{"compound": "Sc4ZrIn5", "space_group": "P4/mmm", "method": "r2SCAN", "ε2 at 3 eV excluding the intraband (Drude) term": 15, "ε2 at 5 eV excluding the intraband (Drude) term": 11}
{"compound": "Ga3Mg4Ni", "space_group": "Pmm2", "method": "r2SCAN", "ε2 at 3 eV excluding the intraband (Drude) term": 17, "ε2 at 5 eV excluding the intraband (Drude) term": 3.5}